Formula & Space group & Theory & Sommerfeld coefficient [mJ/(mol K²)] \\
\hline
D019 Cd3Mg & - & PBEsol with the coupling to phonons & 4.03 \\
YTe2 & P4/nmm & PBEsol with the coupling to phonons & 1.87 \\
LuHf2Nb3In2 intermetallic & P4/mmm & PBEsol with the coupling to phonons & 39.61 \\
LuCuSn & P63mc & PBEsol with the coupling to phonons & 1.04 \\
MgCdGa intermetallic & F-43m & PBEsol with the coupling to phonons & 3.30 \\
LiPd2H2 & P-3m1 & PBEsol with the coupling to phonons & 3.10 \\
lanthanum palladium hydride LaPdH3 & Pm-3m & PBEsol with the coupling to phonons & 4.98 \\
AuCu3-type Sn3Y & Pm-3m & PBEsol with the coupling to phonons & 10.38 \\
tetragonal yttrium disilicide & - & PBEsol with the coupling to phonons & 5.13 \\
zirconium titanium arsenide ZrTiAs & I4/mmm & PBEsol with the coupling to phonons & 4.09 \\
indium triphosphide & R-3m & PBEsol with the coupling to phonons & 1.98 \\
Ti3NbPb2C2 & P3m1 & PBEsol with the coupling to phonons & 19.94 \\
pyrite-type copper disulphide & - & PBEsol with the coupling to phonons & 5.24 \\
YbCuSb2 & P4/nmm & PBEsol with the coupling to phonons & 6.92 \\
Ti6IrPb & Pm-3 & PBEsol with the coupling to phonons & 28.50 \\
BaSr2 intermetallic & P-3m1 & PBEsol with the coupling to phonons & 12.05 \\
CoAlSi & F-43m & PBEsol with the coupling to phonons & 7.32 \\
protactinium germanide PaGe & Fm-3m & PBEsol with the coupling to phonons & 7.84 \\
Au5Cd & R32 & PBEsol with the coupling to phonons & 4.94 \\
lanthanum osmium germanide LaOs2Ge2 & I4/mmm & PBEsol with the coupling to phonons & 8.62 \\
I2PY2 & R-3m & PBEsol with the coupling to phonons & 3.89 \\
strontium rhodium arsenide SrRhAs & P2_13 & PBEsol with the coupling to phonons & 2.06 \\
Sc2IrIn & P4/mmm & PBEsol with the coupling to phonons & 6.36 \\
petříčekite (copper diselenide) & - & PBEsol with the coupling to phonons & 4.99 \\
actinium copper oxide AcCuO3 & Pm-3m & PBEsol with the coupling to phonons & 3.60 \\
lanthanum copper silicide LaCuSi3 & I4mm & PBEsol with the coupling to phonons & 7.75 \\
LuYAg2 & Fm-3m & PBEsol with the coupling to phonons & 6.66 \\
KTl2 & Imma & PBEsol with the coupling to phonons & 10.34 \\
ReZn intermetallic & P-6m2 & PBEsol with the coupling to phonons & 4.10 \\
Ca2AgGa intermetallic & Fm-3m & PBEsol with the coupling to phonons & 8.34 \\
LiLaBe4C4 & P4/mmm & PBEsol with the coupling to phonons & 11.35 \\
CsCl-type ReTi & - & PBEsol with the coupling to phonons & 3.84 \\